Simulation summary

SnVSbO6 (P-31c) was studied in r2SCAN+U, where its per-atom electron population of the occupied Sb(5s) states equals 0.7, its occupied Sb 5s band centre relative to the VBM equals -9.59 eV, its per-atom electron population of the occupied Sb(5p) states equals 1.0, its occupied Sb 5p band centre relative to the VBM equals -6.29 eV, its per-atom electron population of the occupied O(2p) states equals 5.0 and its occupied O 2p band centre relative to the VBM equals -4.14 eV.

Within r²SCAN, K2Nd(NO3)5·2H2O (Fdd2) is found to have a per-atom electron population of the occupied H(1s) states of 0.4, an occupied H 1s band centre relative to the VBM of -6.47 eV, a per-atom electron population of the occupied O(2p) states of 4.5 and an occupied O 2p band centre relative to the VBM of -2.99 eV.

BaAu2GeSe2S2 (C2) was studied in r2SCAN+rVV10, where its per-atom electron population of the occupied Ba(5p) states equals 6.0, its occupied Ba 5p band centre relative to the VBM equals -13.48 eV, its per-atom electron population of the occupied Au(5d) states equals 9.6, its occupied Au 5d band centre relative to the VBM equals -3.67 eV, its per-atom electron population of the occupied Ge(4s) states equals 1.3 and its occupied Ge 4s band centre relative to the VBM equals -10.62 eV.

AcMg2NbN4 (Pmn21) was studied in r²SCAN, where its per-atom electron population of the occupied N(2p) states equals 4.3 and its occupied N 2p band centre relative to the VBM equals -1.76 eV.

Within r²SCAN, KSr2IO6 (P21/c) is found to have a per-atom electron population of the occupied K(3p) states of 5.9, an occupied K 3p band centre relative to the VBM of -11.58 eV, a per-atom electron population of the occupied I(5p) states of 1.4, an occupied I 5p band centre relative to the VBM of -5.55 eV, a per-atom electron population of the occupied O(2p) states of 5.1 and an occupied O 2p band centre relative to the VBM of -1.87 eV.

Sc8PTe3Se3 (R-3m) was studied in r²SCAN, where its per-atom electron population of the occupied Sc(3d) states equals 2.0, its mean energy of the filled scandium 3d states measured from the Fermi level equals -2.58 eV, its per-atom electron population of the occupied P(3p) states equals 4.0, its mean energy of the filled phosphorus 3p states measured from the Fermi level equals -3.76 eV, its per-atom electron population of the occupied Te(5s) states equals 1.7 and its mean energy of the filled tellurium 5s states measured from the Fermi level equals -12.58 eV.

Sr2PtBiN (P4/mmm) was studied in r2SCAN+rVV10, where its per-atom electron population of the occupied N(2p) states equals 4.3 and its mean energy of the filled nitrogen 2p states measured from the Fermi level equals -4.69 eV.

Ca2Al3Si4 (Cmc21) was studied in r²SCAN, where its per-atom electron population of the occupied Al(3p) states equals 2.2, its mean energy of the filled aluminum 3p states measured from the Fermi level equals -4.24 eV, its per-atom electron population of the occupied Si(3p) states equals 3.0 and its mean energy of the filled silicon 3p states measured from the Fermi level equals -3.99 eV.

CH8BeF4LiNO (P21/c) was studied in r2SCAN+rVV10, where its per-atom electron population of the occupied H(1s) states equals 0.6, its occupied H 1s band centre relative to the VBM equals -5.41 eV, its per-atom electron population of the occupied F(2p) states equals 5.7 and its occupied F 2p band centre relative to the VBM equals -2.46 eV.

Within r²SCAN, TiFe2Ir (F-43m) is found to have a per-atom electron population of the occupied Ti(3d) states of 2.9, a mean energy of the filled titanium 3d states measured from the Fermi level of -2.63 eV, a per-atom electron population of the occupied Fe(3d) states of 6.7, a mean energy of the filled iron 3d states measured from the Fermi level of -2.69 eV, a per-atom electron population of the occupied Ir(5d) states of 8.0 and a mean energy of the filled iridium 5d states measured from the Fermi level of -3.67 eV.

C6H6ClNO2 (P21/m) was studied in r2SCAN+rVV10, where its per-atom electron population of the occupied N(2p) states equals 3.2, its occupied N 2p band centre relative to the VBM equals -6.41 eV, its per-atom electron population of the occupied Cl(3p) states equals 5.7 and its occupied Cl 3p band centre relative to the VBM equals -0.42 eV.

Within r2SCAN+rVV10, CsGaSe2-mC64 is found to have a per-atom electron population of the occupied Cs(5p) states of 6.0, an occupied Cs 5p band centre relative to the VBM of -7.89 eV, a per-atom electron population of the occupied Ga(4s) states of 1.0, an occupied Ga 4s band centre relative to the VBM of -6.62 eV, a per-atom electron population of the occupied Ga(4p) states of 1.8 and a per-atom electron population of the occupied Se(4p) states of 4.7.

Within r²SCAN, Mn3RhS6 (R-3) is found to have a per-atom electron population of the occupied Mn(3d) states of 5.3, a mean energy of the filled manganese 3d states measured from the Fermi level of -3.52 eV, a per-atom electron population of the occupied Rh(4d) states of 7.8, a mean energy of the filled rhodium 4d states measured from the Fermi level of -3.19 eV, a per-atom electron population of the occupied S(3p) states of 4.6 and a mean energy of the filled sulfur 3p states measured from the Fermi level of -3.84 eV.

Within r²SCAN, NiPtZn3 (C2/c) is found to have a per-atom electron population of the occupied Ni(3d) states of 9.1, a mean energy of the filled nickel 3d states measured from the Fermi level of -1.52 eV, a per-atom electron population of the occupied Pt(5d) states of 9.3, a mean energy of the filled platinum 5d states measured from the Fermi level of -3.69 eV, a per-atom electron population of the occupied Zn(3d) states of 10 and a mean energy of the filled zinc 3d states measured from the Fermi level of -7.60 eV.

C14H8N2O8 (P-1) was studied in r2SCAN+rVV10, where its per-atom electron population of the occupied C(2p) states equals 2.4, its occupied C 2p band centre relative to the VBM equals -5.12 eV, its per-atom electron population of the occupied H(1s) states equals 0.6, its occupied H 1s band centre relative to the VBM equals -5.50 eV, its per-atom electron population of the occupied O(2p) states equals 4.6 and its occupied O 2p band centre relative to the VBM equals -3.12 eV.

Within r²SCAN, Na2MgIn (F-43m) is found to have a per-atom electron population of the occupied In(5s) states of 1.6, a mean energy of the filled indium 5s states measured from the Fermi level of -5.21 eV, a per-atom electron population of the occupied In(5p) states of 3.3 and a mean energy of the filled indium 5p states measured from the Fermi level of -1.38 eV.